DFT results

compound  space group  case  method  remark  result
tetragonal Al2AuSc3  No. 123  -  r2SCAN meta-GGA  -  states at Fermi level with spin-orbit coupling 0.55 per eV per atom
monoclinic Co2RuSb4  No. 14  -  r²SCAN+rVV10  -  density 8.93 g/cm³; energy above competing phases 69 meV/atom; cohesive energy 4.10 eV/atom; states at Fermi level 0.31 per eV per atom
cubic Br12Cs4Ge3Mn  No. 229  -  r²SCAN+U+rVV10  -  mean Bader basin volume (Cs) 38.4 Å³; mean Bader basin volume (Mn) 12.3 Å³; mean Bader basin volume (Ge) 16.8 Å³; mean Bader basin volume (Br) 36.5 Å³
monoclinic K2S2SeTh  No. 12  point defect V_Se  r²SCAN+rVV10 with HSE06 band edges  further charges may be stable  transition level above valence band (+2/+1) 1.89 eV; transition level below conduction band (+2/+1) 1.77 eV; transition level above valence band (+1/0) 3.01 eV; transition level below conduction band (+1/0) 0.66 eV
triclinic O3PY3  No. 2  point defect N_O (site 3 of 3), sublattice concentration 1/12  HSE06 hybrid DFT  -  calculated widest gap near the Fermi level 1.789 eV; calculated gap between filled and empty levels 0.000 eV
monoclinic Br5K3Rb2  No. 12  -  r²SCAN+rVV10  -  energy of formation -1.94 eV/atom
double perovskite AlNbO6Sr2  -  n-type carriers  HSE06 with spin–orbit coupling  -  highest power factor over relaxation time (with a coefficient of at least 100 microvolt per K, 300 K) 20 ×10¹⁰ W/(m K² s)
trigonal STeTi  No. 156  -  r²SCAN+rVV10  -  states at the Fermi level per eV per atom of its element (Ti 3d) 0.77; states at the Fermi level per eV per atom of its element (Te 5s) 0.004; states at the Fermi level per eV per atom of its element (Te 5p) 0.057; states at the Fermi level per eV per atom of its element (S 3p) 0.11
rhombohedral Ag2Cl6CsRh  No. 148  -  DD-RSH-CAM  -  calculated band gap 5.33 eV
cubic CuPt7  No. 225  dilute-limit W incorporation  r2SCAN meta-GGA  it replaces Pt  heat of solution at saturation -0.13 eV; change of volume -0.1 Å³ per solute atom
CoSn2  I4/mcm  double counting: fixed, bands: pbesol, kelvin: 600  PBEsol+DMFT at 600 K with a fixed double counting  -  magnetic ions' share of the states at the poorer edge of the gap by DMFT, taken as 0 if there is no gap or a wide band sets it 0.00 %
Nb3VMo4  P4/mmm  -  HSE06 hybrid DFT  -  lowest optical phonon at the zone centre (negative if imaginary) 49.00 cm⁻¹
orthorhombic CrPt  No. 51  -1% equibiaxial strain in (001)  r2SCAN meta-GGA  -  volume 14.3 Å³/atom
monoclinic AsGa3S3  No. 8  -  HSE06 with spin–orbit coupling  -  undoped conductivity over relaxation time (best conducting, 900 K) 0.00020 ×10¹⁸ per Ω m s; undoped conductivity over relaxation time (second, 900 K) 0.00010 ×10¹⁸ per Ω m s; undoped conductivity over relaxation time (third, 900 K) 4e-05 ×10¹⁸ per Ω m s
cubic CuNiRhSb  No. 216  -  r2SCAN meta-GGA  -  reflectance (450 nm) 40 %; reflectance (550 nm) 38 %; reflectance (633 nm) 43 %; reflectance (650 nm) 47 %
Pt8Ga3Ge  Pm  -  r2SCAN meta-GGA  -  field gradient Vzz (Ge) 5.24 ×10²¹ V/m²; field gradient's asymmetry (Ge) 0.53; quadrupole coupling size (Ge) 24.8 MHz; highest NQR line (Ge) 4.04 MHz
Sb2S3 (100) [Pnma] on top of PrN (100) [Fm-3m]  -  -  r²SCAN+rVV10  -  work of separation 0.549 J/m²; shortest distance across 3.13 Å; interface dipole 0.758 eV
tetragonal Ge2LaMgRu2  No. 99  -  r2SCAN meta-GGA  -  colour CIELAB (L*) 75; colour CIELAB (a*) -4; colour CIELAB (b*) 3; colour CIELAB (C*) 4
monoclinic Au2La2Pt  No. 12  -  r2SCAN meta-GGA  -  width of hyperbolic range 0.00 eV; mean interband ε2 from 800 to 2500 nm 36
Al3Ga3N5As  P3m1  -  HSE06 hybrid DFT  -  density of states within about 0.4 eV of the Fermi level 0.083 states/eV per atom
Mg4PtCu  I422  -  r2SCAN meta-GGA  -  net moment 0.00 μB/atom
monoclinic I2Te2Th  No. 12  -  r²SCAN+rVV10  -  mean electron mass 0.43 m_e
orthorhombic Ag2AsBiS4  No. 74  -  r2SCAN meta-GGA  -  bulk over shear modulus 3.41; longitudinal sound speed 4.03 km/s; transverse sound speed 1.85 km/s; mean sound speed 2.09 km/s; Debye temperature 226 K; minimum lattice thermal conductivity 0.57 W/(m K)
magnesioferrite (Fe2MgO4)  -  -  r²SCAN+U  -  nearest neighbours (Mg–O) 1.98 Å; nearest neighbours (Fe–O) 2.04 Å
rhombohedral B6Ba6O18SrZr  No. 148  at T = 300 K  r2SCAN meta-GGA  -  cubic forces at classical thermal displacements percent of harmonic 14; four phonon percent of heat carrying phonons scattering 9; tunnelling percent of conductivity 22
orthorhombic GeS  Pnma  at 600 K  r²SCAN+rVV10  -  frequency below which heat is carried (50%) 60 cm-1; frequency below which heat is carried (90%) 126 cm-1
tetragonal Ga4La2Ni3Ru  No. 115  -  r2SCAN meta-GGA  -  permittivity at 633 nm (ε1) -5.5; permittivity at 633 nm (ε2) 21
tetragonal In2SrZn2  No. 139  -  r2SCAN meta-GGA  -  energy of formation -0.34 eV/atom
trigonal CuSe2Y  No. 156  -  r2SCAN meta-GGA  -  electronic permittivity by r2SCAN 8.57
trigonal In2NP  No. 156  point defect S_P (site 1 of 2), sublattice concentration 1/8  DFT (PBEsol)  -  substitution energy -1.00 eV
monoclinic SSc2Te2  No. 15  -  r2SCAN meta-GGA  -  volume 26.6 Å³/atom
trigonal Mo2S6W  No. 156  -  HSE06 with spin–orbit coupling  -  undoped conductivity over relaxation time (a, 900 K) 0.0015 ×10¹⁸ per Ω m s